Simulation summary

InV2 (I4/mmm) was studied in HSE06, where its unit cell volume (6 atoms) equals 94.39 Å³. Within r2SCAN, In3CuLi5 (P3m1) is found to have a unit cell volume of 156.2 Å³ and a number of formula units Z of 1. Hf8Ga7N8S2Cl4 (P-3) was studied in r2SCAN+rVV10, where its unit cell volume (Z = 2) equals 986.0 Å³. Within optB88-vdW, Ru3WC4 (R3m) is found to have a unit cell volume (hexagonal axes) of 284.9 Å³ and a number of atoms in the cell of 24. Within r2SCAN, KCaSF (Pnma) is found to have a unit cell volume (16 atoms) of 391.0 Å³. WMo3V4 (Fmmm) was studied in PBEsol, where its unit cell volume equals 453.2 Å³ and its number of formula units Z equals 4. Within PET-OMAD-S (machine-learned potential), IrNb2ZrSi4 (Pm) is found to have a unit cell volume of 121.4 Å³ and a number of atoms in the cell of 8. Sn6AgCu (R-3) was studied in r2SCAN, where its unit cell volume (hexagonal axes) equals 590.8 Å³ and its number of atoms in the cell equals 24. B33 HfPt (Cmcm) was studied in LAK, where its unit cell volume equals 153.1 Å³ and its number of formula units Z equals 4. AlMnCa2O6 (P2_1/c) was studied in r2SCAN+U, where its unit cell volume (20 atoms) equals 206.2 Å³. Within r2SCAN, ZrCuKSe3 (Cmcm) is found to have a unit cell volume of 584.2 Å³ and a number of formula units Z of 4. Within PBEsol, In3Zr4 (P6/mmm) is found to have a unit cell volume (7 atoms) of 150.6 Å³.